Computed values

We ran r2SCAN with HSE06 band edges on Be on B's site in Sr3Ge2B6O16 (P-1) (site 2i at 0.27 0.74 0.3, in the growth that favours it most) (remark: further charges may be stable) and found that its charge-state +1 formation energy (E$_{F}$ at the VB maximum) is 1.71 eV, its charge-state 0 formation energy (E$_{F}$ at the VB maximum) is 1.21 eV and its charge-state -1 formation energy (E$_{F}$ at the VB maximum) is 3.11 eV.